Calculated properties

crystal	symmetry	method	upper edge divided by lower edge of the lowest-frequency gap in the phonon spectrum computed with a machine-learning force field (1 without a gap)	zero-point energy from a machine-learned potential [meV/atom]	harmonic lattice entropy at 298 K from ML force field phonons [J/(mol K)]
Y₂Ge	No. 148	PET-OMat, harmonic, on a structure that the potential relaxed and DFT didn't	1	23.6	117.3